First-principles data

ZnGaAl (F-43m); HISS; lowest optical phonon frequency at Γ (imaginary shown as negative): 159.8 cm⁻¹
Y4Co3 (R-3m); r²SCAN; plasma frequency: 2.07 eV; square root of the mean-square Fermi velocity: 3.53 ×10⁵ m/s; ρλ: 43.7 ×10⁻¹⁶ Ω m²; minimum plasma frequency: 1.81 eV; maximum plasma frequency: 2.19 eV; ρλ along the most favorable axis: 38.7 ×10⁻¹⁶ Ω m²
rhombohedral lanthanum aluminate, +2.4% isotropic strain within the (10-10) plane; LDA; computed band gap Eg: 3.63 eV; vs experiment: unstrained LaAlO3 (perovskite, R-3c): band gap 5.6 eV
tetragonal Zn5Sr4Ba (P4/mmm, no. 123); r²SCAN; mean Bader charge on barium atoms: 1.02 e; mean Bader charge on strontium atoms: 1.23 e; mean Bader charge on zinc atoms: -1.19 e
LaMgFe4 (F-43m); r²SCAN; volume per atom: 16.3 Å³ per atom
tetragonal Ru10Nb5TiB4 (P4/m, no. 83); r²SCAN; plasma frequency: 2.75 eV; square root of the mean-square Fermi velocity: 3.98 ×10⁵ m/s; ρλ: 28.3 ×10⁻¹⁶ Ω m²; minimum plasma frequency: 1.40 eV; maximum plasma frequency: 4.34 eV; ρλ along the most favorable axis: 12.7 ×10⁻¹⁶ Ω m²
MgSc2Te4 (Fd-3m); r2SCAN and r2SCAN+rVV10; ε_inf: 8.34; ε_ionic: 6.98; n: 2.89; double refraction: 0.000; normal-incidence reflectance below the band gap: 0.236; high-frequency polarizability α∞: 37.1 Å³ per formula unit
trigonal ZnSbAsO6 (P-31c, no. 163); r²SCAN; electron Fröhlich parameter αe: 1.43; polaronic binding energy of a conduction electron: 89 meV; polaron effective mass m*p (electron): 0.35 m_e; Fröhlich α (holes): 6.35; average LO phonon energy: 61 meV